{"compound": "Ta2RuSi2", "space_group": "P4/mbm", "method": "r²SCAN", "ρλ along the worst axis [×10⁻¹⁶ Ω m²]": 90.2}
{"compound": "YMoGe3", "space_group": "P6_3/mmc, no. 194", "method": "r²SCAN", "ρλ along the worst axis [×10⁻¹⁶ Ω m²]": 51.0}
{"compound": "IrPt", "space_group": "P4/nmm", "method": "r²SCAN", "ρλ along the worst axis [×10⁻¹⁶ Ω m²]": 7.67}
{"compound": "La2MgIn2", "space_group": "C2/m", "method": "r²SCAN", "ρλ along the worst axis [×10⁻¹⁶ Ω m²]": 49.5, "degree of spin polarization of the current [%]": 7}
{"compound": "SrAg10Ga2", "space_group": "Fmmm, no. 69", "method": "r²SCAN", "ρλ along the worst axis [×10⁻¹⁶ Ω m²]": 18.8}
{"compound": "CrH2", "space_group": "I4/mmm, no. 139", "method": "r²SCAN", "ρλ along the worst axis [×10⁻¹⁶ Ω m²]": 29.0}
{"compound": "Hf6GeBi2", "space_group": "P-62m, no. 189", "method": "r²SCAN", "ρλ along the worst axis [×10⁻¹⁶ Ω m²]": 45.6}
{"compound": "La5Ag2Sb", "space_group": "I4/mcm", "method": "r²SCAN", "ρλ along the worst axis [×10⁻¹⁶ Ω m²]": 28.5, "degree of spin polarization of the current [%]": 1}
{"compound": "HfZrFeSi2", "space_group": "C2/m, no. 12", "method": "r²SCAN", "ρλ along the worst axis [×10⁻¹⁶ Ω m²]": 40.3}
{"compound": "V4WPt5", "space_group": "P4/mmm, no. 123", "method": "r²SCAN", "ρλ along the worst axis [×10⁻¹⁶ Ω m²]": 22.5}
{"compound": "ScPt6Cu5", "space_group": "P2/m, no. 10", "method": "r²SCAN", "ρλ along the worst axis [×10⁻¹⁶ Ω m²]": 16.5}
{"compound": "MnFe4Ga", "space_group": "P-1, no. 2", "method": "r²SCAN", "ρλ along the worst axis [×10⁻¹⁶ Ω m²]": 16.2, "degree of spin polarization of the current [%]": 78}